Simulation summary

SnGaNaS4 in I-4, No. 82 | r2SCAN meta-GGA | unit cell volume (14 atoms): 364.7 Å³ | volume per atom: 26.05 Å³
HgCd2S2Se in P3m1, No. 156 | PBE+D3(BJ) | unit cell volume: 160.4 Å³ | number of formula units Z: 1 | volume per atom: 26.74 Å³
Ta2W3Si10 in Cccm | r2SCAN meta-GGA | unit cell volume: 826.8 Å³ | number of formula units Z: 4 | volume per atom: 13.78 Å³
LaGdLu2Co4Si4 in Imm2 | DFT (PBEsol) | unit cell volume (Z = 2): 407.5 Å³
VNbGa2Pb4O12 in I4/mmm, No. 139 | DFT (PBEsol) | unit cell volume: 481.6 Å³ | number of atoms in the cell: 40
AlCuNiPd in I-4m2, No. 119 | rMS-RPBEl | unit cell volume: 100.5 Å³ | number of formula units Z: 2
RbFeF3 in Pm-3m | PET-OMat-S (machine-learned potential) (remark: not the ground state) | unit cell volume (Z = 1): 76.46 Å³ | volume per atom: 15.29 Å³
pyrochlore Sn2Bi2O7 in Fd-3m, No. 227 | HSE06 hybrid DFT | unit cell volume (Z = 8): 1193 Å³
IrMoNb2 in Fm-3m, No. 225 | MS2 | unit cell volume: 260.9 Å³ | number of atoms in the cell: 16
PtAc2Ge in Fm-3m, No. 225 | r2SCAN meta-GGA | unit cell volume (Z = 4): 454.6 Å³ | volume per atom: 28.41 Å³
Ca2CdSbBi in Cmc21, No. 36 | PET-OMAD-S+D3(BJ) (machine-learned potential) | unit cell volume (20 atoms): 547.7 Å³ | volume per atom: 27.39 Å³
HgTlNaF6 in I4mm, No. 107 | r2SCAN meta-GGA | unit cell volume (Z = 2): 244.6 Å³ | volume per atom: 13.59 Å³
Ag2Sb2O7 in Fd-3m, No. 227 | r2SCAN meta-GGA | unit cell volume (Z = 8): 1087 Å³
GaAlAs2 in Pmc21 | DFT (PBEsol) | unit cell volume: 182.5 Å³ | number of atoms in the cell: 8
Hf3N2 in R3m, No. 160 | r2SCAN meta-GGA | unit cell volume (hexagonal axes, 15 atoms): 208.5 Å³
Ni3Ti in R-3m, No. 166 | DFT (PBE) | unit cell volume (hexagonal axes): 423.7 Å³ | number of formula units Z: 9